Simulation summary

BeY$_3$CrS$_7$ (#173), point defect Sb$_\text{S}$ (site 2 of 3), 1 out of 14
functional: TASK
remark: not the ground state
net spin moment of the cell: 5 μB
largest spin moment on one atom: 3.389 μB

NaAcTe2 (R-3m), neutral Ac interstitial, 28-atom cell
functional: HSEsol
remark: doubtful
net spin moment of the cell: 3 μB

orthorhombic MgGeN$_2$, point defect Cd$_\text{Ge}$, 1 out of 8
functional: PBEsol+SOC
net spin moment of the cell: 1.998 μB
largest spin moment on one atom: 0.326 μB
largest orbital moment on one atom, in size: 0.006 μB

Ba$_2$MnAs$_2$O$_8$ (#2), point defect Va$_\text{O}^{0}$ (site 2 of 4), supercell of 26 atoms
functional: r2SCAN+rVV10
remark: doubtful: it relaxed to a cell whose proportions differ from the given one's by over 8%
net spin moment of the cell: 10 μB
largest spin moment on one atom: 4.258 μB

NaYCoWO$_6$ (#4), point defect Va$_\text{Y}^{0}$, supercell of 40 atoms
functional: GGA-PBEsol
net spin moment of the cell: 7 μB
largest spin moment on one atom: 2.691 μB

AgSbGa$_2$S$_5$, point defect Sn$_\text{Sb}$ in a sheet, 1 out of 4
functional: DFT-LDA
remark: doubtful
net spin moment of the cell: 0.333 μB
largest spin moment on one atom: 0.035 μB

ordered AlP$_{0.125}$As$_{0.625}$Sb$_{0.25}$ (#6), point defect Va$_\text{Sb}^{0}$ (site 2 of 2), supercell of 64 atoms
functional: GGA-PBEsol
net spin moment of the cell: 1 μB
largest spin moment on one atom: 0.161 μB

Cu2ZnSnSe4 (I-42m), Re substituting for Sn, 1 in 5
functional: r²SCAN
remark: doubtful: the moment doesn't fit the electron count, so bands are partly filled on this k-mesh
net spin moment of the cell: 1.101 μB
largest spin moment on one atom: 0.617 μB

CoI$_2$O$_6$ (#4), point defect P$_\text{O}$ (site 1 of 6), 1 out of 24
functional: r²SCAN
net spin moment of the cell: 11 μB
largest spin moment on one atom: 2.627 μB

ScCr2AlS6 (R3), Cd substituting for Al, 1 in 4
functional: BEEF-vdW
net spin moment of the cell: 23 μB
largest spin moment on one atom: 2.884 μB

wurtzite-stannite MgCu$_2$SiSe$_4$, point defect W$_\text{Si}$, 25% W-doped
functional: mBEEF
net spin moment of the cell: 2 μB
largest spin moment on one atom: 1.413 μB

BaRuPtO$_6$ (#149), point defect O$_\text{i}^{0}$, supercell of 27 atoms
functional: HISS
net spin moment of the cell: 6 μB
largest spin moment on one atom: 1.857 μB

As4Se3 (R-3m), Si substituting for As (3-fold site), 1 in 28
functional: r2SCAN+D3(BJ)
remark: doubtful: the moment doesn't fit the electron count, so bands are partly filled on this k-mesh
net spin moment of the cell: 0.557 μB
largest spin moment on one atom: 0.056 μB

ordered Cd$_{0.5}$Hg$_{0.5}$Se$_{0.25}$Te$_{0.75}$ (#38), point defect Te$_\text{Cd}^{0}$ (next to 2 Se and 2 Te), supercell of 32 atoms
functional: PBEsol+D3
net spin moment of the cell: 1.926 μB
largest spin moment on one atom: 0.465 μB

t-Se, point defect Mo$_\text{Se}$, 3.7% Mo-doped
functional: HSE
remark: doubtful
net spin moment of the cell: 2 μB
largest spin moment on one atom: 1.570 μB

α-Zn$_3$V$_2$O$_8$, point defect Fe$_\text{V}$, 1 out of 4
functional: WC
net spin moment of the cell: 3 μB
largest spin moment on one atom: 2.173 μB

UAsS (#139), point defect Va$_\text{S}^{0}$, supercell of 30 atoms
functional: r²SCAN
remark: doubtful
net spin moment of the cell: 27.77 μB

Mg$_2$YBiO$_6$ (#146), point defect Sn$_\text{Bi}$, 1 out of 4
functional: r2SCAN+rVV10
net spin moment of the cell: 1 μB
largest spin moment on one atom: 0.175 μB

Ba$_3$Zr$_2$TiO$_9$ (#164), point defect Rb$_\text{Ba}$ (site 2 of 2), 1 out of 9
functional: GGA-PBEsol
remark: doubtful
net spin moment of the cell: 0.987 μB

Rb$_2$NaAs (#194), point defect Ge$_\text{As}$, 1 out of 8
functional: mBEEF
net spin moment of the cell: 1 μB
largest spin moment on one atom: 0.238 μB

Na$_2$PdH$_4$ (#139), point defect Va$_\text{Na}^{0}$, supercell of 28 atoms
functional: SCAN
net spin moment of the cell: 1 μB
largest spin moment on one atom: 0.209 μB

Pb$_2$CdO$_2$I$_2$, point defect N$_\text{O}$ in a sheet, 1 out of 10
functional: r²SCAN
net spin moment of the cell: 1 μB
largest spin moment on one atom: 0.571 μB

Zn$_3$Ga$_2$Ge$_3$N$_8$ (#81), point defect Va$_\text{Ga}^{0}$ (site 1 of 2), supercell of 32 atoms
functional: r2SCAN+D3(BJ)
net spin moment of the cell: 3 μB
largest spin moment on one atom: 0.537 μB

Zr2Ti2CrN5 (R3m), neutral Zr vacancy (site 1 of 2), 40-atom cell
functional: HSE
net spin moment of the cell: 9.329 μB
largest spin moment on one atom: 2.532 μB